{"formula": "ZrPd9Cu2", "sg": "P4/mmm", "xc": "r2SCAN", "occupation n_4d per Zr atom": 2.7, "centroid of the occupied Zr 4d PDOS (E_F = 0) [eV]": -3.25, "occupation n_4d per Pd atom": 9.3, "centroid of the occupied Pd 4d PDOS (E_F = 0) [eV]": -2.78, "occupation n_3d per Cu atom": 9.8, "centroid of the occupied Cu 3d PDOS (E_F = 0) [eV]": -2.12}
{"formula": "SrTa2O6", "sg": "C2/m", "case": "at 300 K", "xc": "r2SCAN", "third- to second-order force ratio F_3/F_2 in percent at classical thermal displacements": 14, "percentage of the inverse lifetime of heat-carrying phonons due to four-phonon collisions": 6, "coherence contribution to lattice thermal conductivity in percent": 3}
{"formula": "CuCrTe2", "sg": "R-3m", "case": "P = 8 GPa", "xc": "WC", "net spin moment [μB/atom]": 0.54}
{"formula": "SrAs", "sg": "P-62m", "xc": "r²SCAN+rVV10", "remark": "without LO-TO splitting", "maximum zone-center phonon frequency (no LO-TO splitting) [cm-1]": 238}
{"formula": "BaTa2O3(AsO4)2", "sg": "R-3m", "xc": "r2SCAN", "remark": "has imaginary modes", "ε_inf": 3.60, "index of refraction": 1.90, "birefringence": 0.083, "normal-incidence reflectance below the band gap": 0.096, "electronic part of the polarisability (α_el) [Å³ per formula unit]": 27.5, "frequency of the highest polar LO mode [cm-1]": 1076}
{"formula": "LiPt2CdGa2", "sg": "P-3m1", "xc": "r2SCAN", "optical dielectric constant (real part, 633 nm)": -18, "ε″(633 nm)": 13}
{"formula": "K2Hf2O5", "sg": "Pnna", "xc": "r2SCAN", "modulus of rigidity [GPa]": 47, "Young's modulus E [GPa]": 122}
{"formula": "CaLaIrIn", "sg": "Amm2", "xc": "HSE06", "transverse sound velocity v_t of the polycrystalline aggregate [km s⁻¹]": 1.846, "Debye temperature Θ_D from the average sound velocity [K]": 204.5}